- C18H16N14O2Zn in P-1: r²SCAN+rVV10 second-order elastic constant C45 8.2 GPa, second-order elastic constant C46 3.1 GPa, second-order elastic constant C56 -0.2 GPa
- Sr2Bi3 in Immm: r²SCAN+rVV10 second-order elastic constant C44 10.9 GPa, second-order elastic constant C55 26.6 GPa, second-order elastic constant C66 19.0 GPa
- C18H30CdN4O6S2 in P-1: r²SCAN+rVV10 second-order elastic constant C24 4.5 GPa, second-order elastic constant C25 2.3 GPa, second-order elastic constant C26 -7.2 GPa, second-order elastic constant C34 2.0 GPa, second-order elastic constant C35 -0.3 GPa, second-order elastic constant C36 -1.6 GPa
- CdAlSbS in R3m: r²SCAN+rVV10 second-order elastic constant C11 96.1 GPa, second-order elastic constant C12 39.1 GPa, second-order elastic constant C13 35.1 GPa, second-order elastic constant C33 106 GPa, second-order elastic constant C44 20.0 GPa, second-order elastic constant C14 -8.3 GPa
- Y3AlO in Cmcm: r2SCAN second-order elastic constant C44 61.2 GPa, second-order elastic constant C55 59.5 GPa, second-order elastic constant C66 65.3 GPa
- Sr7Sn(BO3)6 in R-3: r2SCAN second-order elastic constant C15 6.4 GPa
- PdPtAuSn in I-4m2: r2SCAN second-order elastic constant C11 173 GPa, second-order elastic constant C12 159 GPa, second-order elastic constant C13 168 GPa, second-order elastic constant C33 187 GPa, second-order elastic constant C44 40.6 GPa, second-order elastic constant C66 4.8 GPa
- Sr4Bi2O in P21/m: r²SCAN+rVV10 second-order elastic constant C11 52.0 GPa, second-order elastic constant C12 12.5 GPa, second-order elastic constant C13 19.3 GPa, second-order elastic constant C22 48.0 GPa, second-order elastic constant C23 14.5 GPa, second-order elastic constant C33 73.9 GPa